| Crystal | Space group | Theory | Result |
|---|---|---|---|
| CaRuIrAs2 | I-4m2 | HISS | cell volume per atom 18.5 Å^3/atom |
| GdAsO4 | I41/a | r2SCANh | maximum atom-resolved spin moment 6.909 μB |
| wolframite-type MnMoO4 | - | r2SCAN+U | Mn phonon band center 188 cm^-1; Mo phonon band center 272 cm^-1; O phonon band center 444 cm^-1 |
| Nb4AuInC2 | P-6m2 | r²SCAN | ε1 at 633 nm -0.91; Im(ε) at 633 nm 22 |
| Y-Zn-Cd-In compound Y3ZnCd2In6 | C2/m | MACE-MPA-0 (machine-learned potential) | bulk modulus B 56 GPa |
| Ca-Ni-In compound CaNi4In6 | I-42m | r²SCAN | bulk modulus B 90 GPa |
| B19′ ZrCu | - | r²SCAN | unscreened Drude plasma frequency ħω_p 3.06 eV; minimum Drude plasma frequency over polarization directions 2.74 eV; lowest-energy plasmon 14.84 eV; negative of the ratio of the real to the imaginary part of the permittivity at 633 nm 0.38; solar absorptivity of the opaque material 40 %; visible transmittance T_vis at a film thickness of 10 nm 29 % |
| barium zinc tin germanide Ba2Zn4Sn3Ge | P-4m2 | r²SCAN | ε2^inter(0.5 eV) 38; ε2^inter(0.75 eV) 21; ε2^inter(1 eV) 11; ε2^inter(1.25 eV) 8.9; ε2^inter(1.5 eV) 14; ε2^inter(2 eV) 23 |